Simulation summary

LaTiSbO6 in P312
functional: r²SCAN
powder SHG coefficient: 1.00 pm/V
maximum second-order NLO coefficient d for co-polarized fundamental and SH waves: 1.44 pm/V
Miller's delta: 0.029 pm/V

Al11O15N in P1
functional: r²SCAN
powder SHG coefficient: 0.14 pm/V
maximum second-order NLO coefficient d for co-polarized fundamental and SH waves: 0.23 pm/V
Miller's delta: 0.015 pm/V

Ba3GeO5 in P-43m
functional: r²SCAN
powder SHG coefficient: 5.11 pm/V
maximum second-order NLO coefficient d for co-polarized fundamental and SH waves: 6.98 pm/V
refractive index (RI): 1.851
Miller's delta: 0.357 pm/V
experiment: Ba3GeO5 (tetragonal): refractive index = 1.91 (at 589 nm, greatest principal value)

AgAl3As2Se2 in P-4m2
functional: r²SCAN
powder SHG coefficient: 11.0 pm/V
maximum second-order NLO coefficient d for co-polarized fundamental and SH waves: 15.1 pm/V
Miller's delta: 0.050 pm/V

Ca4Al2Si2O11 in C2
functional: r²SCAN
powder SHG coefficient: 0.41 pm/V
maximum second-order NLO coefficient d for co-polarized fundamental and SH waves: 0.68 pm/V
Miller's delta: 0.038 pm/V

BiGaTe in Pm
functional: r²SCAN
powder SHG coefficient: 40.1 pm/V
maximum second-order NLO coefficient d for co-polarized fundamental and SH waves: 64.6 pm/V
Miller's delta: 0.055 pm/V

Cs3As5O9 in P31m
functional: r²SCAN
powder SHG coefficient: 1.19 pm/V
maximum second-order NLO coefficient d for co-polarized fundamental and SH waves: 1.64 pm/V
Miller's delta: 0.172 pm/V

ordered ZnSe0.875S0.125 in F-43m
functional: r²SCAN
powder SHG coefficient: 17.7 pm/V
maximum second-order NLO coefficient d for co-polarized fundamental and SH waves: 24.1 pm/V
refractive index (RI): 2.506
Miller's delta: 0.120 pm/V

NaY3SiS7 in P6_3
functional: r²SCAN
powder SHG coefficient: 2.25 pm/V
maximum second-order NLO coefficient d for co-polarized fundamental and SH waves: 5.50 pm/V
Miller's delta: 0.015 pm/V

MgInAlO4 in P4122
functional: r²SCAN
powder SHG coefficient: 0.00 pm/V
maximum second-order NLO coefficient d for co-polarized fundamental and SH waves: 0.00 pm/V

Al2GeS in I-42d
functional: r²SCAN
powder SHG coefficient: 28.8 pm/V
maximum second-order NLO coefficient d for co-polarized fundamental and SH waves: 39.4 pm/V
Miller's delta: 0.058 pm/V

orthorhombic barium metaniobate in C222_1
functional: r²SCAN
powder SHG coefficient: 0.76 pm/V
maximum second-order NLO coefficient d for co-polarized fundamental and SH waves: 1.04 pm/V
Miller's delta: 0.013 pm/V